First-principles data

## SSiY2 (space group R-3m)
r2SCAN results
unit-cell volume (hexagonal axes, Z = 3): 281.0 Å³

## ReSe2Tl (space group R3)
r2SCAN+rVV10 results
unit-cell volume (hexagonal axes, 72 atoms): 1990 Å³